Computed values

Calculations on FeCo₂GaC (P4/mmm, no. 123) with DFT-PBEsol yield a volume of the unit cell of 50.26 Å³ and a number of formula units Z of 1. Calculations on Sm₃Re₂O₉ (P1̄, no. 2) with DFT-r2SCAN yield a unit cell volume (Z = 2) of 363.4 Å³. Calculations on rock-salt ZrN (Fm-3m) with DFT (LDA) yield a unit cell volume of 92.72 Å³ and a number of atoms in the cell of 8. Calculations on CoCu (Cmmm, no. 65) with EAM (force field) yield a cell volume (Z = 2) of 46.78 Å³.